- orthorhombic Ni2Y3Si2 (Immm), (0 1 0) face, t_film = 10.1 Å: LDA (remark: doubtful: it includes the strain energy of another functional's geometry) surface energy 1.70 J/m²
- monoclinic BaSb3 (C2/m), (0 0 1) face, top layer Ba, then Sb: r2SCAN+rVV10 surface energy 0.45 J/m²
- hexagonal TaTi5 (P-62m), (10-10) face, t_film = 8.7 Å: PET-OMat-S (machine-learned potential) surface energy 1.76 J/m²
- Li2CdZnGa6As8 (Pmm2), (011) surface: r2SCAN+rVV10 surface energy 0.84 J/m²
- cubic Al2Nb3N (P4132), (2 1 0) face: r²SCAN surface energy 2.37 J/m²
- BaTm2O4 (Cmcm), (130) surface: r²SCAN surface energy 0.82 J/m²
- trigonal Sn2Sc6O (P-3m1), (0001) face, t_film = 5.1 Å: GGA-PBEsol surface energy 1.35 J/m²
- monoclinic TaSc5C4 (C2/m), (2 0 -1) face, top layer half a layer of Sc, then Sc and 2 C: r²SCAN surface energy 1.93 J/m²
- rhombohedral Sr2CsAs (R-3m), (0001) face, another termination: r2SCAN+rVV10 surface energy 0.20 J/m²
- tetragonal Ga3Mg5 (I4/mcm), (3 2 1) face: r²SCAN surface energy 0.74 J/m²
- monoclinic SrMo2O16P4 (P21/c), (0 0 1) face, top layer O, then O, P and O: r2SCAN+U surface energy 0.82 J/m²
- monoclinic Ti4ZrN (C2/c), (2 0 -1) face, top layer half a layer of N, then ZrTi4: r²SCAN surface energy 2.32 J/m²
- trigonal Cu2Pt (P-3m1), (11-20) face, t_film = 8.0 Å: r²SCAN surface energy 1.96 J/m²
- trigonal Ta2SrBa3O9 (P-3m1), (01-12) face: r²SCAN (remark: may be polar) surface energy 1.17 J/m²
- monoclinic AsTeSe (C2/m), (1 1 -2) face: r2SCAN+rVV10 surface energy 0.26 J/m²
- TaVB4 (P6/mmm), (11-20) surface, 4.6 Å film: r²SCAN surface energy 3.03 J/m²